DFT results

1. ordered In0.75Ga0.25P (space group Pm, monoclinic): r2SCAN lattice parameter a 6.721 Å, lattice parameter b 4.082 Å, c lattice constant 7.089 Å, theoretical density 4.594 g/cm3, average nearest-neighbour interatomic distance 2.462 Å, β angle of the conventional unit cell 90.02 °
2. GdSi in contact with ZnS(110): r2SCAN interfacial energy per unit area (γ_int) -1.88 J/m2
3. I41md NbP(001) on I4/m Ta4N5(001): r2SCAN+rVV10 minimum distance across the interface d_min 2.26 Å
4. IrIn2Ga (space group I4_1/amd, tetragonal): r2SCAN shifted to the HSE06 gap calculated absorption onset relative to the band gap 0.72 eV, direct absorption onset at α = 10 μm⁻¹ 1.63 eV, direct contribution to the absorption coefficient at 589 nm 34 per μm, ideal solar cell efficiency for a 0.5 μm thick absorber with direct absorption only 11.5 %
5. Ni4CuAl2 (space group P2_1/m, monoclinic): r2SCAN average atomic basin volume of nickel from Bader analysis 13.8 Å3, average atomic basin volume of copper from Bader analysis 12.8 Å3, average atomic basin volume of aluminum from Bader analysis 5.6 Å3
6. P-3m1 MgCl2(0001) on Immm Rb2PtS2(011): r2SCAN+rVV10 with HSE06 band edges hole barrier from the film into the substrate -5.64 eV, electron barrier from the substrate into the film -1.05 eV
7. CoAl5(BO3)6 (space group P-3, trigonal): r2SCAN magnetic moment per atom 0.0 μB per atom
8. NbRu3 (space group I4/mmm, tetragonal), uniaxial ε_[001] = -3.6%, ε_⊥ = 0: r2SCAN average nearest-neighbour interatomic distance 2.700 Å, minimum first-shell coordination distance d_min of Nb 2.700 Å, maximum first-shell bond length around niobium 2.730 Å
9. C6H9BBr3P (space group P2_1/c, monoclinic): r2SCAN+rVV10 shifted to the HSE06 gap direct absorption onset at α = 1 μm⁻¹ 5.06 eV, calculated absorption onset relative to the band gap 0.05 eV, direct absorption onset at α = 10 μm⁻¹ 5.19 eV, direct contribution to the absorption coefficient at 589 nm 0.00 per μm, ideal solar cell efficiency for a 0.5 μm thick absorber with direct absorption only 0.0 %
10. CrV2S6 (space group P2/c, monoclinic), for T = 600 K: r2SCAN+rVV10 cubic anharmonicity of the forces at classical thermal amplitudes as a percentage of the harmonic term 24, Γ_4ph as a percentage of Γ_total for heat-carrying phonons 11, coherence contribution to lattice thermal conductivity in percent 11
11. Sr2Zr3O8 (space group C2/m), F on O's site, site 8j at 0.1 0.22 0.89, in the growth that favours it most: r2SCAN with HSE06 band edges (remark: further charges may be stable) defect formation energy E^f for a mid-gap Fermi level -1.19 eV
12. Cmc21 BaZnF4(010) on P63/mmc InGaO3(11-20): r2SCAN+rVV10 work of separation per unit area 0.777 J/m2, minimum distance across the interface d_min 2.16 Å, dipole potential step across the interface -0.141 eV
13. RbVS2 (space group R-3m, rhombohedral): HSE06 (remark: doubtful: it includes the strain energy of another functional's geometry) formation enthalpy -1.3 eV/atom
14. BiGeTe2 (space group R-3m, rhombohedral): WC+SOC density of states N(E) averaged over approximately E_F ± 0.2 eV 0.539 states/eV per atom, average Fermi velocity 7.688 10⁵ m/s
15. C7H10FN3O3S (space group P-1, triclinic): r2SCAN+rVV10 stiffness coefficient c45 -0.7 GPa, stiffness coefficient c46 1.0 GPa, stiffness coefficient c56 0.4 GPa
16. RhGe2Te2Se2 (space group C2/m): r2SCAN+rVV10 band center ε_5s − E_F of occupied Te states -11.23 eV, Te 5p orbital occupancy per atom 4.0, band center ε_5p − E_F of occupied Te states -2.94 eV, Se 4p orbital occupancy per atom 4.3, band center ε_4p − E_F of occupied Se states -2.71 eV
17. Ge2MgSe2Te (space group Immm, orthorhombic): evGW0@r2SCAN calculated band gap 0.3 eV
18. MgSe2(110) [Pa-3] with a ZrSe3(001) [P2_1/m] overlayer: r2SCAN+rVV10 work of separation per unit area 0.30 J/m2, minimum distance across the interface d_min 3.17 Å, dipole potential step across the interface -0.31 eV
19. cobaltite (CoAsS), (010) surface, S termination above Co, from the bulk band edges: r2SCAN surface ionization potential (IP) 5.8 eV
20. BaCaMgTe3 (space group Pnma, orthorhombic): PBEsol-1/2 E_g (PBEsol-1/2) 2.99 eV
21. ordered Ba0.5Sr0.5ZnOSe (space group P3m1, trigonal), N_O center, crystallographic site 1c: x/a = 2/3, y/b = 1/3, z/c = 0.93: r2SCAN with HSE06 band edges no. of unpaired e⁻ (charge +1) 2, no. of unpaired e⁻ (charge 0) 1, no. of unpaired e⁻ (charge -1) 0.00
22. Sc3ZnN (space group Cmcm, orthorhombic): r2SCAN magnitude of e²qQ/h at the N site 0.153 MHz, highest NQR transition frequency for N 0.142 MHz
23. Ir(111) on YF3(001) (β-YF3 structure): r2SCAN+rVV10 (remark: this method failed a lab check: a work of adhesion's change between two substrates) interface separation energy 0.69 J/m2, W_adh (upper limit 2 × metal surface energy) 0.69 J/m2, angle of contact 140 °
24. Lu2ZrP3 (space group I4/mmm, tetragonal): rev-vdW-DF2 calculated band gap 0.0 eV